Crystal	Space group	System	Functional	Adsorption energy of CH3 by RPBE [eV]	Adsorption energy of C by RPBE [eV]	Adsorption energy of C less that of CH3 by RPBE [eV]
Ga2Rh2La	P4/nmm	(112) facet	RPBE	0.79	2.39	1.60